compound & symmetry & case & method & result \\
\hline
Ti4Be5Si3 & P2, no. 3 & - & DFT (r2SCAN) & 300 K resistivity of 8-nm-wide square nanowires from r2SCAN, corrected for spin-orbit interaction where applicable 42.5 μΩ·cm; r2SCAN Drude scattering time τ of electrons at 300 K, including any SOC correction 37.2 fs; ρph(77 K) from Ziman's formula (r2SCAN, with any SOC correction) 0.89 μΩ·cm; plasma energy ħω_p calculated with r2SCAN, including any SOC shift 2.62 eV; phonon-limited TCR at 300 K 0.455 % per K; r2SCAN electrical resistivity anisotropy ratio (max/min, including any SOC correction) 1.31 \\
Ti2C (dititanium carbide) & Fd-3m, no. 227 & - & DFT (r2SCAN) & 300 K resistivity of 8-nm-wide square nanowires from r2SCAN, corrected for spin-orbit interaction where applicable 47.9 μΩ·cm; r2SCAN Drude scattering time τ of electrons at 300 K, including any SOC correction 24.0 fs; ρph(77 K) from Ziman's formula (r2SCAN, with any SOC correction) 1.91 μΩ·cm; plasma energy ħω_p calculated with r2SCAN, including any SOC shift 2.73 eV; temperature coefficient of the phonon-limited resistivity at 300 K (r2SCAN, with any spin-orbit correction) 0.445 % per K; r2SCAN electrical resistivity anisotropy ratio (max/min, including any SOC correction) 1.00 \\
Ti3GeN2 & P63/mmc, no. 194 & - & DFT (r2SCAN) & 300 K resistivity of 8-nm-wide square nanowires from r2SCAN, corrected for spin-orbit interaction where applicable 56.4 μΩ·cm; r2SCAN Drude scattering time τ of electrons at 300 K, including any SOC correction 8.7 fs; ρph(77 K) from Ziman's formula (r2SCAN, with any SOC correction) 3.51 μΩ·cm; plasma energy ħω_p calculated with r2SCAN, including any SOC shift 3.62 eV; temperature coefficient of the phonon-limited resistivity at 300 K (r2SCAN, with any spin-orbit correction) 0.437 % per K; ratio of the largest to the smallest principal resistivity 1.16 \\
NiBeAs & F-43m, no. 216 & spin-orbit: if heavy & DFT (r2SCAN) & 300 K resistivity of 8-nm-wide square nanowires from r2SCAN, corrected for spin-orbit interaction where applicable 27.6 μΩ·cm \\